Calculated properties

Within r2SCAN+U, Fe2Al4Si5O18 in Cccm is found to have a net spin moment of 0.00 μB per atom.
Within r2SCAN + SOC, holes in CaTiF6 in Fm-3m (remark: The holes are so heavy that they may hop rather than move in bands, which the calculation assumes) is found to have a S at carrier concentration 1e+18 cm⁻³ and T = 900 K of 907 uV/K, a S at carrier concentration 1e+19 cm⁻³ and T = 900 K of 709 uV/K, a S at carrier concentration 1e+20 cm⁻³ and T = 900 K of 510 uV/K and a S at carrier concentration 1e+21 cm⁻³ and T = 900 K of 311 uV/K.
Within DFT (PBEsol), ScBiO3 in P21/c is found to have a computed band gap E_g of 2.60 eV.
La2RhPt6B in R-3m was studied in DFT (r2SCAN), where its interband ε_2 at 3 eV equals 12 and its interband ε_2 at 5 eV equals 7.9.